monoclinic SrTiF5 (C2/c, No. 15) | DFT-PBEsol | unit cell volume (Z = 4) 456.9 Å³
monoclinic TiNb4V3O10 (C2/c, No. 15) | r2SCAN+U | unit cell volume 795.6 Å³ | number of atoms in the cell 72
trigonal Li2ThN2 (P-3, No. 147) | DFT-PBEsol | unit cell volume 191.7 Å³ | number of atoms in the cell 15
Al3GaP4 (P-43m) | PBE+D3(BJ) | unit cell volume 163.2 Å³ | number of formula units Z 1 | volume per atom 20.40 Å³
cubic SrNi4Sb12 (Im-3, No. 204) | DFT-r2SCAN | unit cell volume 802.1 Å³ | number of formula units Z 2
hexagonal Ba4PdCuZn2 (P-6m2, No. 187) | r2SCAN+rVV10 | unit cell volume 296.3 Å³ | number of atoms in the cell 8 | volume per atom 37.04 Å³
monoclinic NaLi2NbSe4 (C2, No. 5) | r2SCAN+rVV10 | unit cell volume 693.4 Å³ | number of atoms in the cell 32 | volume per atom 21.67 Å³
ScGaHfO5 (I4/mmm) | DFT-r2SCAN | unit cell volume (Z = 4) 426.9 Å³
cubic BaIn4F12 (Im-3m, No. 229) | DFT-r2SCAN | unit cell volume 644.0 Å³ | number of atoms in the cell 34
rhombohedral Na2TiTeO6 (R3, No. 146) | r2SCAN+rVV10 | unit cell volume (hexagonal axes) 365.4 Å³ | number of formula units Z 3 | volume per atom 12.18 Å³
ilmenite-type zinc metagermanate | r2SCAN+rVV10 | unit cell volume (hexagonal axes) 293.3 Å³ | number of formula units Z 6 | volume per atom 9.778 Å³
2H-germanium | LAK | unit cell volume (4 atoms) 97.14 Å³ | volume per atom 24.29 Å³
phenacite-type germanium nitride | PET-MAD-S 1.6+D3(BJ) (machine-learned potential) | unit cell volume 171.1 Å³ | number of formula units Z 2
monoclinic palladium diphosphide (C2/c, No. 15) | PET-OMat-S (machine-learned potential) | unit cell volume (12 atoms) 205.7 Å³
trigonal KRuTeO6 (P312, No. 149) | DFT-r2SCAN | unit cell volume (Z = 1) 139.6 Å³
tetragonal CaLa2Te4 (I-42d, No. 122) | r2SCAN+rVV10 | unit cell volume (Z = 4) 896.8 Å³ | volume per atom 32.03 Å³